H2 O10 P3 V1 in P21/c
functional: r2SCAN+U
linear pressure coefficient of Eg: -11.6 meV/GPa
theoretical volumetric deformation potential of the energy gap: 0.35 eV
theoretical V(∂Eg^dir/∂V): 0.38 eV
d(log moment)/d(log volume): -0.24
K: 29.9 GPa

Hg1 Mg2 Te4 Zn1 in Pmm2
functional: r2SCAN+D3(BJ)
lowest ω_opt(Γ) (< 0 if imaginary): 24.82 cm⁻¹
one-third of the trace of the high-frequency dielectric tensor: 7.033
directionally averaged long-wavelength refractive index: 2.652

amorphous Sb34Te36S30
functional: r2SCAN+rVV10
remark: a learned potential made the glass
mass density: 5.089 g/cc
Young's modulus: 20.150 GPa
average coordination number: 2.507
average bond length: 2.694 angstrom
formation energy relative to the pure elements: -0.088 eV atom⁻¹

SrPdIn in C2/m
functional: DFT-r2SCAN
formation energy: -0.69 eV atom⁻¹

CrB-type manganese monoboride(010)
functional: DFT-r2SCAN
surface energy σ: 2.29 J m-2

Ba2Cd4P2SbAs in I4mm
functional: DFT-PBEsol
lowest ω_opt(Γ) (< 0 if imaginary): 40.02 cm⁻¹

As2 Ca1 Ru2 in I4/mmm, neutral missing As atom, As-rich chemical potentials
functional: DFT-r2SCAN
ΔEf without atomic relaxation: 4.46 eV
Δμ_tot: 0.0 μB

Sr2CaPt2 in Immm
functional: DFT-r2SCAN
ratio of absorption cross-section to particle volume for a small sphere suspended in water at wavelengths of 400 to 700 nm: 25 μm²/μm³
ratio of absorption cross-section to particle volume for a small sphere suspended in water at wavelengths of 700 to 1350 nm: 8.7 μm²/μm³